compound; space group; system; theory; remark; result
W2TiC2; Immm; -; r2SCAN meta-GGA; without LO-TO splitting; top zone-centre optical mode 705 cm⁻¹
In3Cu2Sr; Cmcm; -; r2SCAN meta-GGA; -; "real part of the dielectric function at 633 nm -1.6; imaginary part of the dielectric function at 633 nm 30"
V2Mo4C3; P31m; -; SevenNet-l3i5 (machine-learned potential); -; ΔH_f -0.26 eV atom⁻¹
C6H10O2S; Pnma; -; r2SCAN + spin-orbit coupling; -; "SOC-induced valence-band spin splitting 0.00 meV; valence-band spin-splitting strength α_v 0.00 eV Å; SOC-induced conduction-band spin splitting 0.00 meV; k-linear conduction-band spin-splitting coefficient 0.00 eV Å"
Sn3Ba2O8; C2/m; (001) plane strained biaxially by +1.5%, remaining dimensions unchanged; DFT (PBEsol); -; minimum optical phonon frequency ω_min at the Γ point (imaginary modes negative) 94.09 cm⁻¹
C12H14Br2I4N2Pb; P21/c; -; r2SCAN+rVV10; -; ΔH_f -0.16 eV atom⁻¹
Sr3Cu2O5; Immm; -; MACE-MPA-0 (machine-learned potential); -; B_0 102 GPa
ordered TlBr0.8I0.2; C2/m; (001) plane strained biaxially by +3%, remaining dimensions unchanged; GW (G₀W₀@PBEsol); -; calculated minimum direct band gap 3.301 eV
Ga3AgCa2; Fmmm; -; r2SCAN meta-GGA; -; "d_NN(Ga–Ga) 2.56 Å; distance between the nearest silver and gallium atoms 2.64 Å; distance between the nearest calcium and silver atoms 3.19 Å"
Al7C3N3; P63mc; -; r2SCAN meta-GGA; -; B_0 181 GPa
TlKS3; Cmc21; -; mTASK; -; effective mass of electrons 0.46 m_0
CuPt-ordered InAs0.5P0.5; -; missing As atom (v_As); r2SCAN+rVV10 with HSE06 band edges; -; "zero-phonon line for hole capture in charge state 0 0.58 eV; reorganisation energy λ for hole capture by a centre of charge 0 0.32 eV; mean phonon energy of the q → q + 1 hole-capture transition with q = 0 12 meV; lower bound on the electron–phonon coupling strength (Huang–Rhys S) for hole capture at defect charge 0 26.4; classical energy barrier for hole capture by multiphonon emission at charge 0 0.05 eV"
HfSeS/Mo0.75W0.25S2 van der Waals heterostructure; -; -; r2SCAN+rVV10; -; "interlayer binding energy 15.79 meV Å⁻²; d_int 3.336 Å; interfacial dipole shift 0.015 eV"
MoZrTi2S8; P2/m; -; mBEEF; doubtful: it includes the strain energy of another functional's geometry; ΔH_f -1.21 eV atom⁻¹
YGeSbTe4; Pnma; -; HSE06 hybrid DFT; -; calculated lowest direct bandgap 0.70 eV
IrLaCa2O6; P21/c; -; r2SCAN meta-GGA; -; "V_zz(Ca) -3.41 ×10²¹ V/m²; Ca quadrupolar asymmetry parameter η_Q 0.72; magnitude of C_Q(Ca) 3.36 MHz; frequency of the uppermost Ca NQR line 0.681 MHz; V_zz(La) -16.0 ×10²¹ V/m²; La quadrupolar asymmetry parameter η_Q 0.53"
Ag2SnSeS2; Cc; -; HSE06 hybrid DFT; -; "calculated lowest direct bandgap 0.99 eV; volumetric mass density 5.10 g/cc; decomposition energy ΔE_d (compound minus competing phases) -5 meV per atom"
Li7VN4; P42/nmc; -; r2SCAN meta-GGA; -; "density of states effective mass for electrons 2.1 m_0; N_C (300 K) 7.5e+19 cm^-3; energy distance from the lowest conduction band to the next 0.52 eV; effective mass (holes) 1.3 m_0; hole density-of-states effective mass 1.4 m_0; effective DOS N_v (T = 300 K) 4e+19 cm^-3"
AlGa3In2As6; C222; -1.5% (001) biaxial strain; PET-MAD-S 1.6 (machine-learned potential); -; "strain energy per atom 3.215 meV per atom; direction-averaged in-plane stress σ_ip (positive for tension) -1.415 GPa"
GdCmV2O8; I-4m2; -; r2SCAN shifted to the HSE06 gap; -; "ordinary-ray index of refraction at a wavelength of 589 nm 2.04; c-axis refractive index at 589 nm 2.20"
Rh2NiNb; R-3m; -; r2SCAN meta-GGA; the magnetic order is undecided; magnetic moment 0.12 μ_B/atom
Sn7SBr12; R-3; -; r2SCAN+rVV10; -; "E above hull 70 meV per atom; atomisation energy per atom 2.99 eV atom⁻¹; volumetric mass density 4.45 g/cc; E_form (SOC) -0.719 eV atom⁻¹"
Nb4As3N; P63/mmc; -; r2SCAN meta-GGA; -; ΔH_f -0.84 eV atom⁻¹
CdAuSr; Pnma; -; r2SCAN meta-GGA; -; "lightness in the CIE L*a*b* color space 81; CIELAB a* 1; color parameter b* 2; metric chroma C*_ab 2"